Simulation summary

Task: estimate the r²SCAN result for ScCuBe4 [Cmmm].
Answer: magnetization M 0.0 μ_B/atom

Task: estimate the SCAN result for NbCo2Al [P4/mmm, No. 123] (on the lattice of NbRu2Al).
Answer: magnetization M 0.6 μ_B/atom
Measurements on unstrained NbCo2Al (Fm-3m) find a saturation moment per atom of 0.338 μB (at 4.2 or 5 K).

Task: estimate the r2SCAN+rVV10 result for YI (yttrium monoiodide) [P-6m2, No. 187].
Answer: magnetization M 0.0 μ_B/atom

Task: estimate the GGA-PBE result for TiBeSi [P-6m2, No. 187].
Answer: magnetization M 0.0 μ_B/atom